TlCl2 (I41/a) by HSEsol -> net magnetic moment μ 0.00 Bohr magnetons per atom